Q: What does r2SCAN give for HfFeCo2 in #123?
A: The K0 is 160 GPa.

Q: What does r2SCAN give for SrNi4CuSi3 in Cmcm?
A: The K0 is 136 GPa.

Task: estimate the MACE-MPA-0 (machine-learned potential) result for ZrRu2Si3 in I4/mmm.
Answer: K0 142 GPa

Q: What does r2SCAN give for FeRh3Al2 in #123?
A: The K0 is 216 GPa.

Q: What does r²SCAN+U give for Mg2FeGaMo2O8 in #51?
A: The K0 is 180 GPa.

Task: estimate the LDA result for CaInCl3 in #63.
Answer: K0 30 GPa

Task: estimate the r²SCAN+rVV10 result for CdGeTeO6 in #149.
Answer: K0 144 GPa

Task: estimate the PBEsol result for Sc3GaSe4Te2 in C2.
Answer: K0 42 GPa